According to DFT-r2SCAN, Co2Ni intermetallic (Cmcm, No. 63) has a 3d-projected electron count per Co site in the occupied bands of 7.8, an occupied Co 3d band center relative to the Fermi level of -2.80 eV, a 3d-projected electron count per Ni site in the occupied bands of 8.8 and an occupied Ni 3d band center relative to the Fermi level of -2.41 eV.
At the DFT-PBEsol level, Zn5S2Se2Te (R3m, No. 160) (-1.5% isotropic strain within the (10-10) plane) (remark: without LO-TO splitting) shows a maximum zone-center phonon frequency (no LO-TO splitting) of 336 cm⁻¹.
According to DFT (LDA), ZrCo2P2 (zirconium cobalt phosphide) (P-3m1, No. 164) (uniaxial [11-20] strain of +2%) has a density of states N(E) averaged over approximately EF ± 0.2 eV of 0.845 states/eV per atom.
According to r²SCAN+rVV10, YAgBi2S5 (Cmc21) has a NN Ag–S separation of 2.43 Å, a NN Bi–S separation of 2.57 Å and a NN Y–S separation of 2.69 Å.
According to HSE06+D3, a two-dimensional structure of SnZrSSe3 (Pm, No. 6) (layer number N = 1) has a theoretical smallest direct gap of 1.766 eV.
According to r²SCAN with HSE06 band edges, Ti on Y's site in orthorhombic YF3 (Pnma) (remark: further charges may be stable) has a number of unpaired spins in charge state +1 of 0.00, a number of unpaired spins in charge state 0 of 1, a number of unpaired spins in charge state -1 of 2 and a number of unpaired spins in charge state -3 of 2.
At the r²SCAN+rVV10 level, Ba2Pt2Sb (barium platinum antimonide) (C2/c, No. 15) shows a bandgap calculated with spin–orbit coupling (SOC) of 0.00 eV.
At the DFT-r2SCAN level, interfacial sulfur impurity on silicon lattice sites, CoSi2(110) on Si(110) (areal density 1.59 × 10¹⁴ cm⁻²) (remark: an idealized interface; this method failed its lab check) shows an n-SBH shift relative to the undoped interface of -0.08 eV.